Calculated properties

MnSeSN$_{3}$Cl$_{2}$ (P$\bar{1}$)
functional: r²SCAN+rVV10
cell volume V: 297.1 Å³
number of formula units Z: 2

TiLa$_{4}$N$_{5}$ (I4)
functional: r2SCAN
cell volume V (Z = 2): 335.4 Å³

Pd$_{4}$S$_{3}$O (I$\bar{4}$2m)
functional: PET-OMAD-S (machine-learned potential)
cell volume V: 264.6 Å³
number of atoms in the cell: 16

NiY$_{5}$Te$_{4}$ (I4/m)
functional: HSE06
cell volume V (Z = 2): 560.8 Å³

Pd$_{3}$PtFe$_{4}$ (C2/m)
functional: EAM (force field)
cell volume V: 210.9 Å³
number of formula units Z: 2

MnP-type CrAs
functional: SevenNet-0 (machine-learned potential)
cell volume V (Z = 4): 128.2 Å³

orthorhombic SiS$_{2}$ (Ibam)
functional: r²SCANh
cell volume V: 318.8 Å³
number of formula units Z: 4

PtCo$_{2}$Nb (P4/mmm)
functional: r2SCAN
cell volume V: 52.71 Å³
number of formula units Z: 1

SnAlF$_{5}$ (P2$_{1}$2$_{1}$2$_{1}$)
functional: r2SCAN
cell volume V (Z = 4): 376.6 Å³
volume per atom: 13.45 Å³

cubic perovskite TiBaO$_{3}$
functional: HSE06
cell volume V: 62.90 Å³
number of formula units Z: 1

Ga$_{4}$Al$_{2}$P$_{3}$As$_{3}$ (P1)
functional: r2SCAN
cell volume V: 258.6 Å³
number of formula units Z: 1
volume per atom: 21.55 Å³

Zr$_{6}$PdN$_{4}$ (Cmcm)
functional: r2SCAN
cell volume V: 632.3 Å³
number of formula units Z: 4
volume per atom: 14.37 Å³

orthorhombic SnS (Pnma)
functional: PBEsol
remark: doubtful: it relaxed to a cell whose proportions differ from the given one's by over 8%
cell volume V: 187.8 Å³
number of formula units Z: 4

InYSe$_{3}$ (I4$_{1}$/amd)
functional: HSE06
cell volume V: 2368 Å³
number of atoms in the cell: 80

AlN (P4$_{2}$/mnm)
functional: OFR2
cell volume V (Z = 4): 87.22 Å³

Na$_{2}$S (P2$_{1}$/m)
functional: r2SCAN
cell volume V (18 atoms): 380.3 Å³

Cd$_{3}$SeTe$_{2}$ (P3m1)
functional: bond-order (force field)
cell volume V: 190.5 Å³
number of atoms in the cell: 6

AlMn$_{3}$As$_{3}$ (I$\bar{4}$m2)
functional: r²SCAN+rVV10
cell volume V (Z = 6): 782.9 Å³

Mn$_{3}$Ca$_{4}$O$_{10}$ (Pbca)
functional: r²SCAN+U
cell volume V: 737.8 Å³
number of formula units Z: 4

Bi$_{2}$Ca$_{3}$ (P$\bar{3}$m1)
functional: PBEsol
cell volume V (5 atoms): 168.9 Å³

CdLi$_{2}$SiS$_{2}$Se$_{2}$ (Fmm2)
functional: PBEsol
cell volume V: 696.2 Å³
number of formula units Z: 4

TlK$_{3}$Cs$_{2}$F$_{6}$ (C2/m)
functional: r2SCAN
cell volume V: 526.1 Å³
number of formula units Z: 2

WSe3 (P6/mmm)
functional: PBE+D3(BJ)
cell volume V: 383.6 Å³
number of formula units Z: 3
volume per atom: 31.97 Å³

CaYCrO4 (Cmc21)
functional: r²SCAN+U
cell volume V: 336.3 Å³
number of atoms in the cell: 28
volume per atom: 12.01 Å³

AuPd$_{2}$V (R$\bar{3}$m)
functional: r2SCAN
cell volume V (hexagonal axes, 12 atoms): 181.8 Å³

Cu2TiS4 (P-3m1)
functional: r2SCAN
cell volume V: 123.1 Å³
number of formula units Z: 1

Ir$_{5}$RuCr$_{2}$ (Amm2)
functional: r2SCAN
cell volume V (Z = 2): 217.8 Å³

ordered LuGa$_{0.5}$Al$_{0.5}$O$_{3}$ (R3)
functional: PBEsol
cell volume V (hexagonal axes, 30 atoms): 336.0 Å³

In$_{3}$Tl$_{2}$LiF$_{12}$ (P2$_{1}$/c)
functional: r²SCAN+rVV10
cell volume V (Z = 2): 545.4 Å³

GaPt$_{6}$Ta (P4/mmm)
functional: HSE06
cell volume V (8 atoms): 121.9 Å³

TiClBr3 (Cc)
functional: HSE06+D3(BJ)
cell volume V (Z = 4): 550.4 Å³

Rh$_{3}$Fe$_{9}$B$_{4}$ (Pm)
functional: r2SCAN
cell volume V (16 atoms): 168.2 Å³